Calculated properties

cubic strontium zirconium trioxide (space group Pm-3m); rigid-ion Morse (force field); unit-cell volume 71.92 Å³; number of formula units Z 1
ZrGeTe4 (space group Cmc2_1); revPBE (remark: it relaxed far from the starting structure); unit-cell volume (24 atoms) 1074 Å³; volume per atom 44.76 Å³
AgMg2GaSe2S2 (space group Pmn2_1); DFT (PBEsol); unit-cell volume 375.0 Å³; number of atoms in the cell 16; volume per atom 23.44 Å³
GaAl3NSb3 (space group Cm); DFT (PBEsol); unit-cell volume 370.5 Å³; number of atoms in the cell 16; volume per atom 23.16 Å³